rhombohedral AuLi4I5 (R3m, #160); r2SCAN+rVV10; electron band mass: 0.28 m_0
Hg2ZrS2 (P-3m1); r2SCAN+rVV10; average Bader charge of Hg: 0.05 e; average Bader charge of Zr: 2.14 e; average Bader charge of S: -1.12 e
cubic Ni6Zr3Si2 (Im-3m, #229); r2SCAN meta-GGA; DOS at the Fermi level: 0.78 per eV per atom
monoclinic Pt3Y4Si (Pm, #6), neutral Y vacancy (VY), Y-rich limit; r2SCAN meta-GGA; defect formation enthalpy ΔHf: 3.54 eV
orthorhombic HfZnBa2S5 (Cmc21, #36), electron carriers; HSE06 with spin–orbit coupling; maximum PF/τ at 300 K: 5.9 ×10¹⁰ W/(m K² s); maximum PF/τ at 600 K: 14 ×10¹⁰ W/(m K² s); maximum PF/τ at 900 K: 21 ×10¹⁰ W/(m K² s)
monoclinic TiSc4MgCs6S12(131) slab (P2/m, #10); r2SCAN meta-GGA; E_surf: 0.22 J/m2
LaAg2Sn (P63/mmc); SOGGA (remark: doubtful: it includes the strain energy of another functional's geometry); heat of formation: -0.43 eV/atom
rhombohedral La2H4Po (R-3m, #166); r2SCAN shifted to the HSE06 gap with spin–orbit coupling; calculated blueshift of the absorption onset from the bandgap: 0.28 eV; direct absorption onset at α = 10 μm⁻¹: 2.42 eV; absorption coefficient at 589 nm from direct transitions: 5.0 per μm; theoretical maximum power conversion efficiency of a 0.5 μm thick solar cell from direct absorption: 20.6 %
orthorhombic Ni3Ca2Ge5 (Ibam, #72); r2SCAN meta-GGA; interband part of Im ε(ω) at a photon energy of 3 eV: 12; interband part of Im ε(ω) at a photon energy of 5 eV: 9.1
tetragonal La2PoO2 (I4/mmm, #139); r2SCAN meta-GGA; lanthanum electric field gradient (Vzz): 10.3 ×10²¹ V/m²; asymmetry parameter of the electric field gradient at La: 0.00; absolute value of the nuclear quadrupole coupling constant of lanthanum: 51.1 MHz; highest La NQR frequency: 10.9 MHz; polonium electric field gradient (Vzz): 0.92 ×10²¹ V/m²; asymmetry parameter of the electric field gradient at Po: 0.00
hexagonal GaMgLa3Se7 (P63, #173); r2SCAN+rVV10; E_above_hull: 0.0 meV/atom; energy of cohesion: 4.93 eV/atom; mass density: 5.71 g/cm³
trigonal AlGeTe3 (P-31m, #162); r2SCAN+rVV10; shear elastic modulus: 17 GPa; Young's modulus E: 42 GPa
monoclinic C2H8MnN2O4Te2 (P21/c, #14), at 8 GPa; DFT-LDA; maximum site-projected spin moment: 4.261 μ_B
tetragonal ordered Mg0.25Cd0.5Zn0.25Te (I-4, #82); r2SCAN meta-GGA; mass density: 5.17 g/cm³; E_hull (compound itself excluded from the hull): 8 meV/atom; energy of cohesion: 2.48 eV/atom
FeB-type MnB (Pnma, #62), evaluated at temperature T = 300 K; r2SCAN meta-GGA; cubic anharmonic force as a percentage of the harmonic force at classical thermal displacements: 13; Γ_4ph as a percentage of Γ_total for heat-carrying phonons: 2; off-diagonal contribution to lattice thermal conductivity in percent: 0.00
monoclinic ordered Ta0.5Nb1.5CSe2 (Cm, #8); r2SCAN+D3(BJ)+SOC (remark: doubtful: it includes the strain energy of another functional's geometry); heat of formation: -0.93 eV/atom
rhombohedral Zn2Ba2I (R-3m, #166); r2SCAN+rVV10; barium electric field gradient (Vzz): -4.36 ×10²¹ V/m²; asymmetry parameter of the electric field gradient at Ba: 0.00; absolute value of the nuclear quadrupole coupling constant of barium: 24.9 MHz; highest Ba NQR frequency: 12.4 MHz; zinc electric field gradient (Vzz): 6.15 ×10²¹ V/m²; asymmetry parameter of the electric field gradient at Zn: 0.00
dolomite-type BaTi(BO3)2 (R-3), holes; HSE06 with spin–orbit coupling; thermoelectric power at 900 K and a carrier density of 1e+18 cm⁻³: 766 μV/K; thermoelectric power at 900 K and a carrier density of 1e+19 cm⁻³: 568 μV/K; thermoelectric power at 900 K and a carrier density of 1e+20 cm⁻³: 370 μV/K; thermoelectric power at 900 K and a carrier density of 1e+21 cm⁻³: 180 μV/K
Ga in place of Ge at the interface of NiGe(101) on Ge(111), 0.9×10¹⁴ per cm²; r2SCAN meta-GGA (remark: the Fermi level reaches a band edge; an idealized interface; this method failed its lab check); dopant-induced shift of the electron Schottky barrier: 0.05 eV
tetragonal MnK2I5(100) slab (I4mm, #107), 12.5 Å thick layer; r2SCAN meta-GGA; VBM depth below vacuum: 6.14 eV
monoclinic PtNiS4 (C2/m, #12); r2SCAN+rVV10; shear elastic modulus: 31.3 GPa; Young's modulus E: 77.2 GPa; negative ratio of transverse to axial strain: 0.23; mass density: 6.12 g/cm³; incompressibility K: 19.6 GPa; universal elastic anisotropy (AU): 9.2
SrRu2Ge2 (I4/mmm), (101) surface, ending in half a plane of Sr over Ru; r2SCAN meta-GGA; electron work function: 3.03 eV
In2Al3PAs4 (I-4m2); r2SCAN meta-GGA; lowest zone-center optical phonon frequency (negative if imaginary): 50.75 1/cm; average high-frequency dielectric constant: 9.259; long-wavelength index of refraction (isotropic average): 3.043
MnS (Amm2); r2SCAN meta-GGA; maximum spin moment within an atomic sphere: 4.14 μ_B; vs expt.: MnS (α, Fm-3m): ordered moment 5 μB (for Mn, low temperature, neutron diffraction)